* K2NbCl2Br4 (space group C2/m): r2SCAN meta-GGA unit cell volume (18 atoms) 544.8 Å³
* MoMnIrGe (space group F-43m): OFR2 (remark: doubtful) unit cell volume (16 atoms) 219.8 Å³, volume per atom 13.74 Å³
* RuPdP (space group F-43m): DFT-LDA unit cell volume 166.8 Å³, number of atoms in the cell 12
* In2GaAlSb4 (space group Pmm2): PET-MAD-S 1.6+D3(BJ) (machine-learned potential) unit cell volume (8 atoms) 251.9 Å³, volume per atom 31.49 Å³